Compound & Symmetry & Case & Theory & Remark & top zone-centre optical mode [cm-1] \\
\hline
Sc₂InGaO₆ & P3̄m1 & -3% [0001] uniaxial strain & SG4 & without LO-TO splitting & 668 \\